Simulation summary

Q: What does r²SCAN give for LaPdHg (P-62m, hexagonal)?
A: The nearest neighbours (Pd–Hg) is 2.86 Å and the nearest neighbours (La–Pd) is 3.13 Å.

Task: estimate the r²SCAN result for Li2SrSnS4 (I-42m, tetragonal).
Answer: nearest neighbours (Sn–S) 2.39 Å, nearest neighbours (Li–S) 2.48 Å and nearest neighbours (Sr–S) 3.09 Å

Q: What does r²SCAN give for VFe5Pt6 (Cmmm, orthorhombic)?
A: The nearest neighbours (Fe–Pt) is 2.68 Å and the nearest neighbours (V–Pt) is 2.68 Å.

Task: estimate the r²SCAN result for Ce2YNi2Si2 (R-3m, rhombohedral).
Answer: nearest neighbours (Ni–Si) 2.37 Å, nearest neighbours (Ce–Ce) 2.87 Å and nearest neighbours (Y–Si) 3.04 Å

Q: What does r²SCAN give for BaMgGaGe2 (I-4m2, tetragonal)?
A: The nearest neighbours (Ga–Ge) is 2.72 Å, the nearest neighbours (Mg–Ge) is 2.72 Å and the nearest neighbours (Ba–Ge) is 3.46 Å.

Q: What does r²SCAN+rVV10 give for AuCrTe2 (R-3m)?
A: The nearest neighbours (Au–Te) is 2.57 Å and the nearest neighbours (Cr–Te) is 2.72 Å.

Q: What does r²SCAN+U+rVV10 give for CrTa2F12 (P-1, triclinic)?
A: The nearest neighbours (Ta–F) is 1.84 Å and the nearest neighbours (Cr–F) is 2.00 Å.

Task: estimate the r²SCAN result for omeiite (OsAs2).
Answer: nearest neighbours (Os–As) 2.46 Å

Task: estimate the r²SCAN result for Ta4Nb4V (I4/mmm, tetragonal).
Answer: nearest neighbours (Ta–V) 2.80 Å and nearest neighbours (Ta–Nb) 2.83 Å

Task: estimate the r²SCAN result for strontium magnesium fluoride (P21, monoclinic).
Answer: nearest neighbours (Mg–F) 1.91 Å and nearest neighbours (Sr–F) 2.38 Å

Q: What does r²SCAN give for Nb2Ir2Au (P4/mbm, tetragonal)?
A: The nearest neighbours (Nb–Ir) is 2.63 Å and the nearest neighbours (Au–Au) is 2.92 Å.

Task: estimate the r²SCAN result for Ca2LaAg2 (P4/mbm, tetragonal).
Answer: nearest neighbours (Ag–Ag) 2.81 Å, nearest neighbours (La–Ag) 3.17 Å and nearest neighbours (Ca–Ag) 3.28 Å